HSE06 run on PbSn₂Nb₂TiZr₃ in Amm2 finished: cell volume V = 380.9 Å³, number of atoms in the cell = 18
r²SCAN+D4 run on Ti₂CS MAX phase finished: cell volume V = 98.88 Å³, number of formula units Z = 2
GFN1-xTB (tight binding) run on SiGe in Pmm2 finished: volume of the unit cell (8 atoms) = 185.2 Å³
r²SCAN run on TbSmRb₂O₄ in P2/m finished: unit cell volume = 141.8 Å³, number of atoms in the cell = 8